Simulation summary

## Hf2Ti2N3 (C2/m)
r2SCAN results
density: 9.79 g/cm³
energy above competing phases: 0 meV/atom
cohesive energy: 6.98 eV/atom
states at Fermi level: 0.42 per eV per atom

## Sc3Cu2 (P-3m1)
r2SCAN results
density: 4.461 g/cm³
mean distance to the nearest neighbour: 2.686 Å
lattice constant a: 4.493 Å
lattice constant c: 5.579 Å
mean distance from Cu to its 8 nearest neighbours: 2.774 Å

## rock-salt HfC (Fm-3m)
HSE06 results
density: 12.66 g/cm³
energy above competing phases: -62 meV/atom
measured: density = 12.76 g/cm³ (cubic, theoretical density)

## Y4CPb2 (I4/mmm)
r2SCAN results
density: 6.986 g/cm³
mean distance to the nearest neighbour: 2.672 Å
lattice constant a: 4.813 Å
lattice constant c: 16.05 Å
mean distance from the Pb site to its 9 nearest neighbours: 3.346 Å

## Sr4PbTi3O12 (Cm)
r2SCAN results
density: 5.89 g/cm³
energy above competing phases: 27 meV/atom
cohesive energy: 5.95 eV/atom

## MoAu3P2 (P21)
r2SCAN+rVV10 results
density: 12.73 g/cm³
energy above competing phases: 70 meV/atom
cohesive energy: 4.31 eV/atom
states at Fermi level: 0.29 per eV per atom

## Cu2RhTiO6 (Pnnm)
r2SCAN results
density: 5.89 g/cm³
energy above competing phases: 55 meV/atom
cohesive energy: 5.03 eV/atom

## BaGa4C5 (P-42m)
r2SCAN+rVV10 results
density: 4.46 g/cm³
energy above competing phases: 920 meV/atom
cohesive energy: 4.63 eV/atom
states at Fermi level: 0.43 per eV per atom

## Ag2HfSiO5 (Pna21)
r2SCAN+rVV10 results
density: 7.06 g/cm³
energy above competing phases: 64 meV/atom
cohesive energy: 5.89 eV/atom

## Pt2Au2ZrO5 (Pmn21)
r2SCAN results
density: 11.96 g/cm³
energy above competing phases: 146 meV/atom
cohesive energy: 5.08 eV/atom
states at Fermi level: 0.19 per eV per atom

## YSn2 (Cmcm)
r2SCAN results
density: 6.85 g/cm³
energy above competing phases: -20 meV/atom
cohesive energy: 4.19 eV/atom
states at Fermi level: 0.39 per eV per atom

## Ba2AgCuBi2 (P-6m2)
r2SCAN results
density: 7.394 g/cm³
mean distance to the nearest neighbour: 3.093 Å
lattice constant a: 4.865 Å
lattice constant c: 9.467 Å
mean distance from the Bi site to its 3 nearest neighbours: 2.809 Å

## CaMoO4 (Cmcm)
PBEsol results
density: 3.825 g/cm³
mean distance to the nearest neighbour: 1.862 Å
lattice constant a: 7.330 Å
lattice constant b: 6.492 Å
lattice constant c: 7.299 Å
mean distance from the Ca site to its 8 nearest neighbours: 2.493 Å
measured: CaMoO4 (tetragonal, I41/a): density = 4.255 g/cm³ (X-ray density)

## SnIr2O7 (P21/c)
r2SCAN+rVV10 results
density: 9.05 g/cm³
energy above competing phases: 109 meV/atom
cohesive energy: 4.94 eV/atom

## In4Se3 (tetraindium triselenide) (Pnnm)
r2SCAN+rVV10 results
density: 5.96 g/cm³
energy above competing phases: 9 meV/atom
cohesive energy: 3.22 eV/atom

## TiNbB4 (Immm)
r2SCAN results
density: 5.73 g/cm³
energy above competing phases: -3 meV/atom
cohesive energy: 6.93 eV/atom
states at Fermi level: 0.24 per eV per atom

## SrSc7In7TiF48 (P1)
r2SCAN0 results
density: 3.55 g/cm³
energy above competing phases: 25 meV/atom

## CsCu2TaSe4 (Ama2)
r2SCAN results
density: 5.55 g/cm³
energy above competing phases: -19 meV/atom
cohesive energy: 4.23 eV/atom

## Ti2RuO5 (Pmn21)
r2SCAN+U results
density: 5.39 g/cm³
energy above competing phases: 60 meV/atom
states at Fermi level: 0.15 per eV per atom

## YPd (Cmcm)
r2SCAN results
density: 7.275 g/cm³
mean distance to the nearest neighbour: 2.912 Å
lattice constant a: 3.711 Å
lattice constant b: 10.51 Å
lattice constant c: 4.571 Å
mean distance from the Pd site to its 2 nearest neighbours: 2.907 Å

## Li2InAlSe2S2 (C2)
r2SCAN results
density: 3.420 g/cm³
mean distance to the nearest neighbour: 2.374 Å
lattice constant a: 8.173 Å
lattice constant b: 10.96 Å
lattice constant c: 5.728 Å
β of the conventional cell: 134.4 °

## GeS (germanium(II) sulfide) (R-3m)
r2SCAN+rVV10 results
density: 4.10 g/cm³
energy above competing phases: 32 meV/atom
cohesive energy: 3.84 eV/atom
measured: GeS (Pnma): cohesive energy = 715 kJ/mol, or 3.71 eV per atom (heats of formation); GeS (amorphous): density = 3.31 g/cm³

## Sr2(O2)F2 (C2/m)
r2SCAN+rVV10 results
density: 4.38 g/cm³
energy above competing phases: 12 meV/atom
cohesive energy: 5.11 eV/atom

## CuAu2AsS4 (I-42m)
r2SCAN results
density: 6.625 g/cm³
mean distance to the nearest neighbour: 2.328 Å
lattice constant a: 5.318 Å
lattice constant c: 11.71 Å
mean distance from the S site to its 4 nearest neighbours: 2.386 Å